1. thallium metaphosphate (001) in P212121, another cut: r2SCAN surface energy 0.14 J m⁻²
2. CoPt8 (100) in I4/mmm, terminated by 3 Pt, with CoPt2 beneath: r2SCAN surface energy 2.24 J m⁻²